Formula	Space group	Method	Remark	Result
YIrAl6	P4/mmm	vdW-DF2	-	volume of the unit cell (Z = 1) 160.8 Å³
Nb2FeNiSn2	I-42d, tetragonal	DFT (LDA)	-	cell volume V (24 atoms) 405.3 Å³; volume per atom 16.89 Å³
Mn3P	Cmcm, orthorhombic	MACE-MPA-0 (machine-learned potential)	not the ground state	cell volume (Z = 4) 184.4 Å³; volume per atom 11.53 Å³
NbFe2Au7	C2/m	DFT (r2SCAN)	-	cell volume (Z = 2) 331.8 Å³; volume per atom 16.59 Å³
Cs2Au3Sb4	Fmmm, orthorhombic	r2SCAN+rVV10	-	conventional cell volume (Z = 4) 1223 Å³
La4In2O	I4/mmm, tetragonal	r2SCAN+D3(BJ)-ATM	-	unit-cell volume 418.9 Å³; number of formula units Z 2
Ba2FeH6	Fm-3m, cubic	PET-OMat-S (machine-learned potential)	-	unit cell volume (Z = 4) 495.8 Å³
Ag2InRhF8	Cm, monoclinic	r2SCAN+rVV10	-	cell volume V (24 atoms) 345.6 Å³; volume per atom 14.40 Å³
cubic BaZrO3	Pm-3m, cubic	r2SCAN+rVV10	-	volume of the conventional unit cell 73.75 Å³; number of formula units Z 1
ZnBeSe2	Pna21, orthorhombic	DFT (r2SCAN)	-	conventional cell volume (16 atoms) 316.5 Å³
zinc-blende CdO	-	DFT (PBEsol)	-	unit cell volume (8 atoms) 130.6 Å³
Ta4OsFe3	P4/mmm, tetragonal	hybrid DFT (HSE06)	doubtful	cell volume 122.4 Å³; number of atoms in the cell 8
C26H12Br4GaS14	P21/m, monoclinic	r2SCAN+D3(BJ)	-	conventional cell volume 1805 Å³; number of atoms in the cell 114
Sr2ScLaIr	P4/mmm, tetragonal	DFT (r2SCAN)	-	unit cell volume 190.5 Å³; number of atoms in the cell 5
Ta2Mn3Au	P63/mmc, hexagonal	MACE-MPA-0 (machine-learned potential)	-	volume of the conventional unit cell 172.1 Å³; number of formula units Z 2
Au2SnO4	P-1, triclinic	r2SCAN+rVV10	-	volume of the unit cell 92.54 Å³; number of formula units Z 1
Zr2NS	P63/mmc, hexagonal	MACE-MPA-0 (machine-learned potential)	-	unit cell volume 121.8 Å³; number of formula units Z 2
MgLaRu2Ge2	P4mm	rev-vdW-DF2	-	unit cell volume 119.5 Å³; number of formula units Z 1
Ta4WRu3	P4/mmm, tetragonal	AM05	-	unit cell volume (Z = 1) 125.3 Å³
HfS2	Pca21	PET-OMat-S (machine-learned potential)	-	cell volume V (Z = 4) 238.5 Å³
cubic Ba2BiTaO6	Fm-3m, cubic	DFT (LDA)	-	cell volume V 612.6 Å³; number of formula units Z 4; volume per atom 15.31 Å³
CuGaSiSe4	I-4	hybrid DFT (HSE06)	-	conventional cell volume 330.5 Å³; number of formula units Z 2
Ag2CoFeF7	Ima2, orthorhombic	PBE+U	-	unit cell volume (44 atoms) 619.5 Å³
Rh5InAl4	P4/mmm, tetragonal	DFT (r2SCAN)	-	unit cell volume 138.7 Å³; number of atoms in the cell 10; volume per atom 13.87 Å³